DFT results

tetragonal Cd₄TeSeS₂ (I4̄2m)
functional: HSE06 with spin–orbit coupling
undoped electrical conductivity over relaxation time along the a axis at 900 K: 0.00055 ×10¹⁸ per Ω m s
intrinsic electrical conductivity in the c direction divided by the relaxation time at 900 K: 0.00054 ×10¹⁸ per Ω m s

rhombohedral Bi₂Te₃
functional: HSE06 with spin–orbit coupling
undoped electrical conductivity over relaxation time along the a axis at 300 K: 0.57 ×10¹⁸ per Ω m s
undoped electrical conductivity over relaxation time along the a axis at 600 K: 3.8 ×10¹⁸ per Ω m s
undoped electrical conductivity over relaxation time along the a axis at 900 K: 8.6 ×10¹⁸ per Ω m s
intrinsic electrical conductivity in the c direction divided by the relaxation time at 300 K: 0.14 ×10¹⁸ per Ω m s
intrinsic electrical conductivity in the c direction divided by the relaxation time at 600 K: 0.83 ×10¹⁸ per Ω m s
intrinsic electrical conductivity in the c direction divided by the relaxation time at 900 K: 2.0 ×10¹⁸ per Ω m s

D024 HfPd₃
functional: HSE06 with spin–orbit coupling
undoped electrical conductivity over relaxation time along the a axis at 300 K: 160 ×10¹⁸ per Ω m s
undoped electrical conductivity over relaxation time along the a axis at 600 K: 160 ×10¹⁸ per Ω m s
undoped electrical conductivity over relaxation time along the a axis at 900 K: 160 ×10¹⁸ per Ω m s
intrinsic electrical conductivity in the c direction divided by the relaxation time at 300 K: 230 ×10¹⁸ per Ω m s
intrinsic electrical conductivity in the c direction divided by the relaxation time at 600 K: 230 ×10¹⁸ per Ω m s
intrinsic electrical conductivity in the c direction divided by the relaxation time at 900 K: 230 ×10¹⁸ per Ω m s

tetragonal AgGa₃As₂Se₂ (P4̄m2)
functional: r2SCAN with spin–orbit coupling
remark: The undoped crystal's own electrons and holes change the coefficient by 10 μV/K or more up to 10¹⁸ per cm³ at 600 K and up to 10¹⁹ at 900 K, and the second set's often at heavier doping and lower temperature too. Those values, of which some even have their sign reversed, hang on the gap, and on giving electrons and holes the same relaxation time. r2SCAN usually makes a gap too narrow. HSE06 gives these bands a gap of 0.87 eV
undoped electrical conductivity over relaxation time along the a axis at 300 K: 0.00061 ×10¹⁸ per Ω m s
undoped electrical conductivity over relaxation time along the a axis at 600 K: 0.093 ×10¹⁸ per Ω m s
undoped electrical conductivity over relaxation time along the a axis at 900 K: 0.61 ×10¹⁸ per Ω m s
intrinsic electrical conductivity in the c direction divided by the relaxation time at 300 K: 0.00036 ×10¹⁸ per Ω m s
intrinsic electrical conductivity in the c direction divided by the relaxation time at 600 K: 0.057 ×10¹⁸ per Ω m s
intrinsic electrical conductivity in the c direction divided by the relaxation time at 900 K: 0.38 ×10¹⁸ per Ω m s

HgZnS2 (I-42d)
functional: r2SCAN with spin–orbit coupling
remark: The undoped crystal's own electrons and holes change the coefficient by 10 μV/K or more up to 10¹⁸ per cm³ at 900 K, and the second set's often at heavier doping and lower temperature too. Those values hang on the gap, and on giving electrons and holes the same relaxation time. r2SCAN usually makes a gap too narrow. HSE06 gives these bands a gap of 1.62 eV
ratio of electrical conductivity to relaxation time at 600 K without doping: 0.00037 ×10¹⁸ per Ω m s
ratio of electrical conductivity to relaxation time at 900 K without doping: 0.016 ×10¹⁸ per Ω m s

orthorhombic AgScSnS₄ (Imma)
functional: r2SCAN with spin–orbit coupling
remark: The undoped crystal's own electrons and holes change the coefficient by 10 μV/K or more up to 10¹⁹ per cm³ at 600 K and up to 10²⁰ at 900 K, and the second set's often at heavier doping and lower temperature too. Those values, of which some even have their sign reversed, hang on the gap, and on giving electrons and holes the same relaxation time. r2SCAN usually makes a gap too narrow. HSE06 gives these bands a gap of 0.92 eV
ratio of electrical conductivity to relaxation time at 300 K without doping: 0.0015 ×10¹⁸ per Ω m s
ratio of electrical conductivity to relaxation time at 600 K without doping: 0.14 ×10¹⁸ per Ω m s
ratio of electrical conductivity to relaxation time at 900 K without doping: 0.81 ×10¹⁸ per Ω m s

trigonal CaZn₂Sb₂ (P3̄m1)
functional: r2SCAN with spin–orbit coupling
remark: The undoped crystal's own electrons and holes change the coefficient by 10 μV/K or more up to 10¹⁹ per cm³ at 300 K, up to 10¹⁹ at 600 K and up to 10²⁰ at 900 K, and the second set's often at heavier doping and lower temperature too. Those values, of which some even have their sign reversed, hang on the overlap, and on giving electrons and holes the same relaxation time. r2SCAN can close a real gap. HSE06 gives these bands a gap of 0.27 eV
ratio of electrical conductivity to relaxation time at 300 K without doping: 1.4 ×10¹⁸ per Ω m s
ratio of electrical conductivity to relaxation time at 600 K without doping: 3.9 ×10¹⁸ per Ω m s
ratio of electrical conductivity to relaxation time at 900 K without doping: 7.6 ×10¹⁸ per Ω m s

trigonal LaMgCuP₂ (P3m1)
functional: r2SCAN with spin–orbit coupling
remark: The undoped crystal's own electrons and holes change the coefficient by 10 μV/K or more up to 10¹⁸ per cm³ at 600 K and up to 10¹⁹ at 900 K, and the second set's often at heavier doping and lower temperature too. Those values hang on the gap, and on giving electrons and holes the same relaxation time. r2SCAN usually makes a gap too narrow. HSE06 gives these bands a gap of 1.03 eV
undoped electrical conductivity over relaxation time along the a axis at 600 K: 0.011 ×10¹⁸ per Ω m s
undoped electrical conductivity over relaxation time along the a axis at 900 K: 0.21 ×10¹⁸ per Ω m s
intrinsic electrical conductivity in the c direction divided by the relaxation time at 600 K: 0.0068 ×10¹⁸ per Ω m s
intrinsic electrical conductivity in the c direction divided by the relaxation time at 900 K: 0.12 ×10¹⁸ per Ω m s

hexagonal DyCuPb (P6₃mc)
functional: HSE06 hybrid DFT
undoped electrical conductivity over relaxation time along the a axis at 300 K: 130 ×10¹⁸ per Ω m s
undoped electrical conductivity over relaxation time along the a axis at 600 K: 130 ×10¹⁸ per Ω m s
undoped electrical conductivity over relaxation time along the a axis at 900 K: 130 ×10¹⁸ per Ω m s
intrinsic electrical conductivity in the c direction divided by the relaxation time at 300 K: 47 ×10¹⁸ per Ω m s
intrinsic electrical conductivity in the c direction divided by the relaxation time at 600 K: 48 ×10¹⁸ per Ω m s
intrinsic electrical conductivity in the c direction divided by the relaxation time at 900 K: 49 ×10¹⁸ per Ω m s

Ba2SnSbAs (P21/m)
functional: r2SCAN with spin–orbit coupling
remark: The undoped crystal's own electrons and holes change the coefficient by 10 μV/K or more up to 10¹⁹ per cm³ at 300 K, up to 10²⁰ at 600 K and up to 10²⁰ at 900 K, and the second set's often at heavier doping and lower temperature too. Those values, of which some even have their sign reversed, hang on the gap, and on giving electrons and holes the same relaxation time. r2SCAN usually makes a gap too narrow. HSE06 gives these bands a gap of 0.28 eV
largest principal value of the undoped σ/τ tensor at 300 K: 0.39 ×10¹⁸ per Ω m s
largest principal value of the undoped σ/τ tensor at 600 K: 2.6 ×10¹⁸ per Ω m s
largest principal value of the undoped σ/τ tensor at 900 K: 6.3 ×10¹⁸ per Ω m s
undoped electrical conductivity normalised by relaxation time τ (second principal axis, 300 K): 0.14 ×10¹⁸ per Ω m s
undoped electrical conductivity normalised by relaxation time τ (second principal axis, 600 K): 0.81 ×10¹⁸ per Ω m s
undoped electrical conductivity normalised by relaxation time τ (second principal axis, 900 K): 1.7 ×10¹⁸ per Ω m s

Sc2Mo3Si4 (Pnma)
functional: r2SCAN with spin–orbit coupling
remark: The undoped crystal's own electrons and holes change the coefficient by 10 μV/K or more up to 10²¹ per cm³ at 300 K, up to 10²¹ at 600 K and up to 10²¹ at 900 K, and the second set's often at heavier doping and lower temperature too. Those values, of which some even have their sign reversed, hang on the overlap, and on giving electrons and holes the same relaxation time. HSE06 gives these bands no gap
undoped electrical conductivity over relaxation time along the a axis at 300 K: 11 ×10¹⁸ per Ω m s
undoped electrical conductivity over relaxation time along the a axis at 600 K: 18 ×10¹⁸ per Ω m s
undoped electrical conductivity over relaxation time along the a axis at 900 K: 26 ×10¹⁸ per Ω m s
relaxation-time-normalized electrical conductivity of the undoped crystal parallel to the b axis at 300 K: 20 ×10¹⁸ per Ω m s
relaxation-time-normalized electrical conductivity of the undoped crystal parallel to the b axis at 600 K: 32 ×10¹⁸ per Ω m s
relaxation-time-normalized electrical conductivity of the undoped crystal parallel to the b axis at 900 K: 40 ×10¹⁸ per Ω m s

Ca3CrN4 (Pnma)
functional: r2SCAN with spin–orbit coupling
undoped electrical conductivity over relaxation time along the a axis at 900 K: 0.00019 ×10¹⁸ per Ω m s
relaxation-time-normalized electrical conductivity of the undoped crystal parallel to the b axis at 900 K: 0.00014 ×10¹⁸ per Ω m s
intrinsic electrical conductivity in the c direction divided by the relaxation time at 900 K: 8.1e-05 ×10¹⁸ per Ω m s

triclinic PdAu₂F₆ (P1̄)
functional: r2SCAN with spin–orbit coupling
remark: The undoped crystal's own electrons and holes change the coefficient by 10 μV/K or more up to 10²⁰ per cm³ at 600 K and up to 10²¹ at 900 K, and the second set's often at heavier doping and lower temperature too. Those values, of which some even have their sign reversed, hang on the gap, and on giving electrons and holes the same relaxation time. r2SCAN usually makes a gap too narrow. HSE06 gives these bands a gap of 1.90 eV; The holes are so heavy that they may hop rather than move in bands, which the calculation assumes
ratio of electrical conductivity to relaxation time at 300 K without doping: 0.00034 ×10¹⁸ per Ω m s
ratio of electrical conductivity to relaxation time at 600 K without doping: 0.13 ×10¹⁸ per Ω m s
ratio of electrical conductivity to relaxation time at 900 K without doping: 1.0 ×10¹⁸ per Ω m s

orthorhombic Mg₂InSbN₄ (Pmn2₁)
functional: r2SCAN with spin–orbit coupling
undoped electrical conductivity over relaxation time along the a axis at 900 K: 0.00076 ×10¹⁸ per Ω m s
relaxation-time-normalized electrical conductivity of the undoped crystal parallel to the b axis at 900 K: 0.00064 ×10¹⁸ per Ω m s
intrinsic electrical conductivity in the c direction divided by the relaxation time at 900 K: 0.00071 ×10¹⁸ per Ω m s

trigonal ScSiTe₃ (P3̄1m)
functional: r2SCAN with spin–orbit coupling
remark: The undoped crystal's own electrons and holes change the coefficient by 10 μV/K or more up to 10¹⁸ per cm³ at 600 K and up to 10¹⁹ at 900 K, and the second set's often at heavier doping and lower temperature too. Those values hang on the gap, and on giving electrons and holes the same relaxation time. r2SCAN usually makes a gap too narrow. HSE06 gives these bands a gap of 0.97 eV
ratio of electrical conductivity to relaxation time at 300 K without doping: 2.5e-05 ×10¹⁸ per Ω m s
ratio of electrical conductivity to relaxation time at 600 K without doping: 0.024 ×10¹⁸ per Ω m s
ratio of electrical conductivity to relaxation time at 900 K without doping: 0.29 ×10¹⁸ per Ω m s

Bi4SiSe7 (P-3m1)
functional: r2SCAN with spin–orbit coupling
remark: The undoped crystal's own electrons and holes change the coefficient by 10 μV/K or more up to 10¹⁹ per cm³ at 300 K, up to 10²⁰ at 600 K and up to 10²¹ at 900 K, and the second set's often at heavier doping and lower temperature too. Those values, of which some even have their sign reversed, hang on the gap, and on giving electrons and holes the same relaxation time. r2SCAN usually makes a gap too narrow. HSE06 gives these bands a gap of 0.22 eV
ratio of electrical conductivity to relaxation time at 300 K without doping: 0.20 ×10¹⁸ per Ω m s
ratio of electrical conductivity to relaxation time at 600 K without doping: 1.5 ×10¹⁸ per Ω m s
ratio of electrical conductivity to relaxation time at 900 K without doping: 3.4 ×10¹⁸ per Ω m s

CuAu-ordered GaAs₀.₅P₀.₅
functional: HSE06 with spin–orbit coupling
ratio of electrical conductivity to relaxation time at 900 K without doping: 7.7e-05 ×10¹⁸ per Ω m s

monoclinic Cu₂SiS₃ (Cc)
functional: r2SCAN with spin–orbit coupling
ratio of electrical conductivity to relaxation time at 900 K without doping: 0.00040 ×10¹⁸ per Ω m s

wurtzite-stannite Cu2HgGeS4 (Pmn21)
functional: HSE06 with spin–orbit coupling
undoped electrical conductivity over relaxation time along the a axis at 900 K: 0.0044 ×10¹⁸ per Ω m s
relaxation-time-normalized electrical conductivity of the undoped crystal parallel to the b axis at 900 K: 0.0037 ×10¹⁸ per Ω m s
intrinsic electrical conductivity in the c direction divided by the relaxation time at 900 K: 0.0044 ×10¹⁸ per Ω m s

orthorhombic Cu₂SiTe₂Se (Cmc2₁)
functional: r2SCAN with spin–orbit coupling
remark: The undoped crystal's own electrons and holes change the coefficient by 10 μV/K or more up to 10¹⁹ per cm³ at 600 K and up to 10²⁰ at 900 K, and the second set's often at heavier doping and lower temperature too. Those values, of which some even have their sign reversed, hang on the gap, and on giving electrons and holes the same relaxation time. r2SCAN usually makes a gap too narrow. HSE06 gives these bands a gap of 0.94 eV
undoped electrical conductivity over relaxation time along the a axis at 300 K: 0.00028 ×10¹⁸ per Ω m s
undoped electrical conductivity over relaxation time along the a axis at 600 K: 0.079 ×10¹⁸ per Ω m s
undoped electrical conductivity over relaxation time along the a axis at 900 K: 0.60 ×10¹⁸ per Ω m s
relaxation-time-normalized electrical conductivity of the undoped crystal parallel to the b axis at 300 K: 0.00029 ×10¹⁸ per Ω m s
relaxation-time-normalized electrical conductivity of the undoped crystal parallel to the b axis at 600 K: 0.090 ×10¹⁸ per Ω m s
relaxation-time-normalized electrical conductivity of the undoped crystal parallel to the b axis at 900 K: 0.75 ×10¹⁸ per Ω m s

orthorhombic Ca₃AsN (Pnma)
functional: r2SCAN with spin–orbit coupling
ratio of electrical conductivity to relaxation time at 600 K without doping: 2.6e-05 ×10¹⁸ per Ω m s
ratio of electrical conductivity to relaxation time at 900 K without doping: 0.0029 ×10¹⁸ per Ω m s

triclinic BaCu₂GeSeS₃ (P1)
functional: HSE06 with spin–orbit coupling
largest principal value of the undoped σ/τ tensor at 900 K: 0.00021 ×10¹⁸ per Ω m s
undoped electrical conductivity normalised by relaxation time τ (second principal axis, 900 K): 0.00018 ×10¹⁸ per Ω m s
σ/τ (no doping, third principal direction, T = 900 K): 0.00016 ×10¹⁸ per Ω m s

hexagonal Sr₃GaN₃ (P6₃/m)
functional: HSE06 with spin–orbit coupling
ratio of electrical conductivity to relaxation time at 900 K without doping: 0.0019 ×10¹⁸ per Ω m s

orthorhombic MgHg₂Se₃ (Imm2)
functional: HSE06 with spin–orbit coupling
ratio of electrical conductivity to relaxation time at 600 K without doping: 0.00066 ×10¹⁸ per Ω m s
ratio of electrical conductivity to relaxation time at 900 K without doping: 0.022 ×10¹⁸ per Ω m s